First-principles data

Formula	Symmetry	Method	Result	observed
Ta$_{2}$Rh$_{2}$GaSb	I$\bar{4}$2d, #122	r2SCAN shifted to the HSE06 gap	refractive index n (λ → ∞) 4.12; high-frequency dielectric constant 17.0; refractive index n (λ = 589 nm) 5.33; long-wavelength birefringence 0.004; optical birefringence at 589 nm 0.242; direct optical absorption onset E$_{onset}$ at 1 μm⁻¹ 1.67 eV	-
Rb$_{2}$K$_{2}$IrO$_{4}$	C2/m, #12	r2SCAN shifted to the HSE06 gap	refractive index n (λ → ∞) 1.86; high-frequency dielectric constant 3.44; refractive index n (λ = 589 nm) 1.94; long-wavelength birefringence 0.279; optical birefringence at 589 nm 0.350; direct optical absorption onset E$_{onset}$ at 1 μm⁻¹ 2.42 eV	-
LiAgPuF$_{6}$	P$\bar{3}$1c, #163	r2SCAN shifted to the HSE06 gap	refractive index n (λ → ∞) 1.60; high-frequency dielectric constant 2.56; refractive index n (λ = 589 nm) 1.63; long-wavelength birefringence 0.053; optical birefringence at 589 nm 0.059; constringence 18	-
CsAuS$_{2}$	P4/mbm, #127	r2SCAN+rVV10 shifted to the HSE06 gap	refractive index n (λ → ∞) 2.43; high-frequency dielectric constant 5.92; refractive index n (λ = 589 nm) 2.71; long-wavelength birefringence 0.671; optical birefringence at 589 nm 0.962; direct optical absorption onset E$_{onset}$ at 1 μm⁻¹ 2.56 eV	-
SrBiO2(NO3)	Cm	r2SCAN shifted to the HSE06 gap	refractive index n (λ → ∞) 1.89; high-frequency dielectric constant 3.56; refractive index n (λ = 589 nm) 1.94; long-wavelength birefringence 0.037; optical birefringence at 589 nm 0.046; constringence 24	-
Tl2Ba2PbCu2O8	I4/mmm	r2SCAN shifted to the HSE06 gap	refractive index n (λ → ∞) 2.57; high-frequency dielectric constant 6.61; refractive index n (λ = 589 nm) 4.40; long-wavelength birefringence 0.051; optical birefringence at 589 nm 2.480; direct optical absorption onset E$_{onset}$ at 1 μm⁻¹ 1.73 eV	-
Na$_{4}$Ca$_{2}$SiP$_{4}$	Cc, #9	r2SCAN shifted to the HSE06 gap	refractive index n (λ → ∞) 2.54; high-frequency dielectric constant 6.46; refractive index n (λ = 589 nm) 2.88; long-wavelength birefringence 0.042; optical birefringence at 589 nm 0.092; direct optical absorption onset E$_{onset}$ at 1 μm⁻¹ 1.99 eV	-
KPuBr$_{6}$	R$\bar{3}$, #148	r2SCAN+rVV10 shifted to the HSE06 gap	refractive index n (λ → ∞) 2.12; high-frequency dielectric constant 4.49; refractive index n (λ = 589 nm) 2.00; long-wavelength birefringence 0.018; optical birefringence at 589 nm 0.435; direct optical absorption onset E$_{onset}$ at 1 μm⁻¹ 1.65 eV	-
Cs$_{2}$ZnPo$_{2}$	Ibam, #72	r2SCAN shifted to the HSE06 gap + SOC	refractive index n (λ → ∞) 2.43; high-frequency dielectric constant 5.89; refractive index n (λ = 589 nm) 2.87; long-wavelength birefringence 0.195; optical birefringence at 589 nm 0.353; direct optical absorption onset E$_{onset}$ at 1 μm⁻¹ 1.68 eV	-
TlPbCeCl$_{6}$	P$\bar{3}$1c, #163	r2SCAN+U shifted to the HSE06 gap	refractive index n (λ → ∞) 1.70; high-frequency dielectric constant 2.89; refractive index n (λ = 589 nm) 1.72; long-wavelength birefringence 0.038; optical birefringence at 589 nm 0.040; constringence 45	-
Cs$_{2}$BiPaO$_{6}$	Fm$\bar{3}$m, #225	r2SCAN shifted to the HSE06 gap	refractive index n (λ → ∞) 2.26; high-frequency dielectric constant 5.12; refractive index n (λ = 589 nm) 2.45; direct optical absorption onset E$_{onset}$ at 1 μm⁻¹ 2.54 eV; theoretical onset energy in excess of the band gap E$_{g}$ 0.35 eV; direct optical absorption onset E$_{onset}$ at 10 μm⁻¹ 2.80 eV	-
Rb$_{2}$LiRhCl$_{6}$	P$\bar{3}$m1, #164	r2SCAN+rVV10 shifted to the HSE06 gap	refractive index n (λ → ∞) 1.83; high-frequency dielectric constant 3.35; refractive index n (λ = 589 nm) 1.88; long-wavelength birefringence 0.003; optical birefringence at 589 nm 0.002; constringence 24	-
half-Heusler HfIrSb	-	r2SCAN shifted to the HSE06 gap	refractive index n (λ → ∞) 3.67; high-frequency dielectric constant 13.5; refractive index n (λ = 589 nm) 4.25; direct optical absorption onset E$_{onset}$ at 1 μm⁻¹ 1.72 eV; theoretical onset energy in excess of the band gap E$_{g}$ 0.06 eV; direct optical absorption onset E$_{onset}$ at 10 μm⁻¹ 2.64 eV	-
Ba$_{2}$Ta$_{2}$O$_{7}$	C2/m, #12	r2SCAN shifted to the HSE06 gap	refractive index n (λ → ∞) 1.75; high-frequency dielectric constant 3.06; refractive index n (λ = 589 nm) 1.78; long-wavelength birefringence 0.057; optical birefringence at 589 nm 0.060; constringence 43	-
Li$_{3}$Cd$_{2}$RuO$_{6}$	C2/m, #12	r2SCAN shifted to the HSE06 gap	refractive index n (λ → ∞) 2.25; high-frequency dielectric constant 5.06; refractive index n (λ = 589 nm) 2.44; long-wavelength birefringence 0.208; optical birefringence at 589 nm 0.331; direct optical absorption onset E$_{onset}$ at 1 μm⁻¹ 2.63 eV	-
CsKI$_{2}$	R$\bar{3}$m, #166	r2SCAN+rVV10 shifted to the HSE06 gap	refractive index n (λ → ∞) 1.72; high-frequency dielectric constant 2.94; refractive index n (λ = 589 nm) 1.75; long-wavelength birefringence 0.006; optical birefringence at 589 nm 0.007; constringence 27	-
C$_{16}$H$_{18}$N$_{2}$Zn	P$\bar{1}$, #2	r2SCAN+rVV10 shifted to the HSE06 gap	refractive index n (λ → ∞) 1.82; high-frequency dielectric constant 3.32; refractive index n (λ = 589 nm) 1.92; long-wavelength birefringence 0.349; optical birefringence at 589 nm 0.418; direct optical absorption onset E$_{onset}$ at 1 μm⁻¹ 2.64 eV	-
orthorhombic sodium metatantalate	Pnma, #62	r2SCAN shifted to the HSE06 gap	refractive index n (λ → ∞) 2.08; high-frequency dielectric constant 4.31; refractive index n (λ = 589 nm) 2.14; long-wavelength birefringence 0.006; optical birefringence at 589 nm 0.007; constringence 24	-
Ba$_{3}$Lu$_{2}$O$_{6}$	I4/mmm, #139	r2SCAN shifted to the HSE06 gap	refractive index n (λ → ∞) 1.95; high-frequency dielectric constant 3.79; refractive index n (λ = 589 nm) 1.99; long-wavelength birefringence 0.078; optical birefringence at 589 nm 0.088; constringence 33	-
litidionite (KNaCuSi$_{4}$O$_{10}$)	-	r2SCAN shifted to the HSE06 gap	refractive index n (λ → ∞) 1.53; high-frequency dielectric constant 2.33; refractive index n (λ = 589 nm) 1.54; long-wavelength birefringence 0.033; optical birefringence at 589 nm 0.036; constringence 75	refractive index 1.574 (litidionite, triclinic, at 589 nm, single value)
Rb$_{2}$(OH)I	P2$_{1}$/m, #11	r2SCAN+rVV10 shifted to the HSE06 gap	refractive index n (λ → ∞) 1.66; high-frequency dielectric constant 2.75; refractive index n (λ = 589 nm) 1.69; long-wavelength birefringence 0.011; optical birefringence at 589 nm 0.011; constringence 32	-
Cs$_{4}$PuO$_{5}$	I4, #79	r2SCAN+rVV10 shifted to the HSE06 gap	refractive index n (λ → ∞) 1.86; high-frequency dielectric constant 3.47; refractive index n (λ = 589 nm) 1.91; long-wavelength birefringence 0.084; optical birefringence at 589 nm 0.085; constringence 27	-
C$_{16}$H$_{14}$N$_{2}$O$_{4}$Zn	P$\bar{1}$, #2	r2SCAN+rVV10 shifted to the HSE06 gap	refractive index n (λ → ∞) 1.68; high-frequency dielectric constant 2.81; refractive index n (λ = 589 nm) 1.71; long-wavelength birefringence 0.202; optical birefringence at 589 nm 0.222; constringence 31	-
InCrO$_{3}$	Pnma, #62	r2SCAN+U shifted to the HSE06 gap	refractive index n (λ → ∞) 2.18; high-frequency dielectric constant 4.74; refractive index n (λ = 589 nm) 2.24; long-wavelength birefringence 0.024; optical birefringence at 589 nm 0.018; constringence 26	-